Q: What does r2SCAN+rVV10 give for non-crystalline SnO2-SiO2-Al2O3 (molar ratio 60.2:32.3:7.5) (remark: a learned potential made the glass)?
A: The phonon heat capacity Cv(500 K) in the harmonic approximation is 0.566 J g⁻¹ K⁻¹ and the phonon heat capacity Cv(600 K) in the harmonic approximation is 0.592 J g⁻¹ K⁻¹.

Task: estimate the r2SCAN+rVV10 result for C11H15BO3 (space group P-1).
Answer: energy separation ΔE to the next valence band 0.30 eV

Q: What does DFT-HSE06 give for tetragonal FrNaS (space group P4/nmm)?
A: The calculated Eg^dir is 3.14 eV, the calculated band gap with SOC is 2.95 eV and the calculated smallest same-k valence-to-conduction gap with SOC is 3.06 eV.

Q: What does DFT-r2SCAN give for the (010) surface of BaMg5Pt2 (space group Immm) (12.2 Å film)?
A: The surface energy γ is 0.76 J/m².

Task: estimate the DFT-r2SCAN result for orthorhombic MgCd2SSe2 (space group Immm) (remark: doubtful).
Answer: CBM effective mass 0.24 m_0

Q: What does DFT-r2SCAN give for tetragonal AgPdF4 (space group I4/mcm)?
A: The real part of the dielectric constant at a wavelength of 633 nm is 4.5 and the imaginary part of the dielectric function at 633 nm is 3.7.

Task: estimate the r2SCAN+U+rVV10 result for orthorhombic MoOF2 (space group Immm).
Answer: Fermi-level density of states 0.10 per eV per atom

Q: What does r2SCAN+rVV10 give for C9H6N12S4Zn4 (space group R3m)?
A: The 3d orbital population per Zn atom (occupied states) is 9.9, the VBM-referenced center of mass of the occupied Zn 3d partial DOS is -5.64 eV, the 2p orbital population per C atom (occupied states) is 2.4, the VBM-referenced center of mass of the occupied C 2p partial DOS is -5.33 eV, the 2p orbital population per N atom (occupied states) is 3.7 and the VBM-referenced center of mass of the occupied N 2p partial DOS is -4.93 eV.